First-principles data

Formula	Space group	Case	Theory	Remark	Theoretical energy gap [eV]	experimental value
CrSCl	Pmmn	sheet, 1 layer	LDA+U	-	0.86	-
Sc2RuRh	P4/mmm	-	r2SCAN	-	0.00	-
Sr2PrCu2GaO7	No. 46	-	HSE06	4f levels left out	2.67	-
TiZn	Pmma	on the lattice of TiAl	r2SCAN	-	0.00	-
Sc5CS4	No. 87	-	r2SCAN	-	0.00	-
MgHf4N5	Immm	on the lattice of MgTi4N5	r2SCAN	-	0.00	-
YGe2TaO8	No. 119	-	HSE06	-	5.36	-
Cs2NiF5	No. 123	-	AM05+U	-	2.54	-
CuCrRuO6	No. 163	-	HSE06	-	0.42	-
chalcopyrite AgInSe2	I-42d	-	HSE06	-	0.93	band gap 1.2 eV (chalcopyrite, 298 K)
Au2InAlSe4	No. 82	on the lattice of Ag2InAlSe4	HSE06	-	0.45	-
Rb2MnNp2S6	No. 12	-	HSE06	-	2.17	-